Calculated properties

Hf3Ni2Zn3 (P-62m, hexagonal) by r²SCAN (remark: metallic, and in good metals electrons carry most of the heat) -> bulk over shear modulus 3.10, longitudinal sound speed 4.20 km/s, transverse sound speed 1.99 km/s, mean sound speed 2.24 km/s, Debye temperature 264 K, minimum lattice thermal conductivity 0.71 W/(m K)
Sr6Al2Bi (Immm, orthorhombic) by r²SCAN -> states at Fermi level with spin-orbit coupling 0.49 per eV per atom
Li5NbO5 (C2/m, monoclinic) by r²SCAN -> formation energy -2.46 eV per atom
C12H10CuN6S2 (C2/c, monoclinic) by r²SCAN+rVV10 -> hole mass (at 14° from [101]) 0.89 m_e, hole mass (at 4° from [10−1]) 5.7 m_e, hole mass (along b) 10 m_e